At the r²SCAN+rVV10 with HSE06 band edges level, a film of hexagonal Pd₂Si(0001) on cubic CeO₂(111) (remark: this method failed a lab check: a barrier's change between two metals on one substrate) shows an electron barrier of 0.746 eV and a hole barrier of 2.73 eV. According to DFT (PBEsol), Ga₂GeTe₄ (C2/m, No. 12) has a lowest optical phonon at the zone centre (negative if imaginary) of 18.06 cm⁻¹. According to r²SCAN+rVV10, BeSiB2S6 (C2) has a shear modulus of 60 GPa and a Young's modulus of 144 GPa. According to DFT (r2SCAN), Ti₂CrCoRh₂Al₂ (P4̄m2, No. 115) has a resistivity times mean free path along worst axis of 119 ×10⁻¹⁶ Ω m² and a spin polarisation of current of -98 %.